Calculated properties

At the r2SCAN+rVV10 level, lithium thallium dysprosium chloride (LiTlDyCl5) [C2/c] (remark: 4f levels left out) shows an energy above hull of 47 meV/atom, a density of 4.06 g/cm³ and a formation energy with spin-orbit coupling of -2.151 eV/atom.